Calculated properties

We ran r²SCAN on LaY₈ intermetallic (space group Fmm2) and found that its maximum ρλ over the transport axes is 46.7 ×10⁻¹⁶ Ω m² and its transport spin polarization is -10 %.

When La2RuAu (space group P4/mmm) is calculated with r²SCAN, the maximum ρλ over the transport axes is 15.7 ×10⁻¹⁶ Ω m².

When Tl₆Hg₃Se₂S (space group C2/m) is calculated with r2SCAN+rVV10, the maximum ρλ over the transport axes is 269 ×10⁻¹⁶ Ω m².

When Sc2ZrGa2 (space group P4/mbm) is calculated with r²SCAN, the maximum ρλ over the transport axes is 26.9 ×10⁻¹⁶ Ω m² and the transport spin polarization is 35 %.

When Nb₃Mn₈Ga intermetallic (space group R3m) is calculated with r²SCAN, the maximum ρλ over the transport axes is 40.3 ×10⁻¹⁶ Ω m².

We ran r²SCAN on Sc₂Mg₂Ir₄B (scandium magnesium iridium boride) (space group I4/mmm) and found that its maximum ρλ over the transport axes is 49.7 ×10⁻¹⁶ Ω m².

When BaRu2Si2 (space group I4/mmm) is calculated with r²SCAN, the maximum ρλ over the transport axes is 37.6 ×10⁻¹⁶ Ω m².

When WPd₆Cu intermetallic (space group P4/mmm) is calculated with r²SCAN, the maximum ρλ over the transport axes is 19.9 ×10⁻¹⁶ Ω m².

When Hf3Fe8Ge (space group R3m) is calculated with r²SCAN, the maximum ρλ over the transport axes is 29.1 ×10⁻¹⁶ Ω m² and the transport spin polarization is 25 %.

We ran r²SCAN on Sr₂Pd₃CuAs₄ (strontium palladium copper arsenide) (space group P4̄m2) and found that its maximum ρλ over the transport axes is 30.0 ×10⁻¹⁶ Ω m².

When PtSbAs (space group P2₁/c) is calculated with r²SCAN, the maximum ρλ over the transport axes is 62.5 ×10⁻¹⁶ Ω m².

When LaCo4 (space group I4/mmm) is calculated with r²SCAN, the maximum ρλ over the transport axes is 29.7 ×10⁻¹⁶ Ω m² and the transport spin polarization is 61 %.

We ran r²SCAN on Sc3GeN (space group Cmcm) and found that its maximum ρλ over the transport axes is 60.4 ×10⁻¹⁶ Ω m².

When Rb3NaCd2F9 (space group P-3m1) is calculated with r²SCAN, the maximum ρλ over the transport axes is 294 ×10⁻¹⁶ Ω m² and the transport spin polarization is -100 %.

When NiCu₄Zn₁₅ intermetallic (space group P4/mmm) is calculated with r²SCAN, the maximum ρλ over the transport axes is 10.3 ×10⁻¹⁶ Ω m².

When La₂MoCrC₃ (lanthanum molybdenum chromium carbide) (space group Cm) is calculated with r²SCAN, the maximum ρλ over the transport axes is 44.9 ×10⁻¹⁶ Ω m².

When ZrNi₁₅Zn₄ intermetallic (space group P4/mmm) is calculated with r²SCAN, the maximum ρλ over the transport axes is 37.3 ×10⁻¹⁶ Ω m² and the transport spin polarization is 23 %.

When Sc5Sn2Bi2 (space group Cmce) is calculated with r²SCAN, the maximum ρλ over the transport axes is 84.2 ×10⁻¹⁶ Ω m² and the transport spin polarization is 14 %.

When Ca₂Cu₃AlSi₄ (calcium copper aluminum silicide) (space group P4̄m2) is calculated with r²SCAN, the maximum ρλ over the transport axes is 85.3 ×10⁻¹⁶ Ω m².

When Nb2CrPd9 (space group P4/mmm) is calculated with r²SCAN, the maximum ρλ over the transport axes is 66.1 ×10⁻¹⁶ Ω m² and the transport spin polarization is 20 %.

We ran r²SCAN on ZrNbC2 (space group R-3m) and found that its maximum ρλ over the transport axes is 11.5 ×10⁻¹⁶ Ω m².

When Am₂CePo₃ (space group Immm) is calculated with r2SCAN+rVV10, the maximum ρλ over the transport axes is 107 ×10⁻¹⁶ Ω m².

We ran r²SCAN on La₂MgNi₂ intermetallic (space group Cmmm) and found that its maximum ρλ over the transport axes is 22.3 ×10⁻¹⁶ Ω m².

We ran r²SCAN on Sr₂MgAg₂Zn intermetallic (space group Ibam) and found that its maximum ρλ over the transport axes is 35.4 ×10⁻¹⁶ Ω m².

When NiPtCu intermetallic (space group Imm2) is calculated with r²SCAN, the maximum ρλ over the transport axes is 11.0 ×10⁻¹⁶ Ω m² and the transport spin polarization is 48 %.

When BaMg₁₁Ag intermetallic (space group C2/m) is calculated with r²SCAN, the maximum ρλ over the transport axes is 21.9 ×10⁻¹⁶ Ω m².

We ran r²SCAN on La5Ge3F (space group I4/mcm) and found that its maximum ρλ over the transport axes is 60.5 ×10⁻¹⁶ Ω m² and its transport spin polarization is 41 %.

When TiPt₁₂Sn₃ intermetallic (space group P4/mmm) is calculated with r²SCAN, the maximum ρλ over the transport axes is 45.6 ×10⁻¹⁶ Ω m².

When Li2Si (space group R-3m) is calculated with r²SCAN, the maximum ρλ over the transport axes is 65.8 ×10⁻¹⁶ Ω m².

When Mg₃Rh₃Zn intermetallic (space group Cmmm) is calculated with r²SCAN, the maximum ρλ over the transport axes is 14.4 ×10⁻¹⁶ Ω m².

We ran r²SCAN on Pd₁₇In₄Se₄ (palladium indium selenide) (space group I4/m) and found that its maximum ρλ over the transport axes is 33.9 ×10⁻¹⁶ Ω m².

We ran r²SCAN on Sr₂LaMg₉ intermetallic (space group R3̄m) and found that its maximum ρλ over the transport axes is 21.5 ×10⁻¹⁶ Ω m².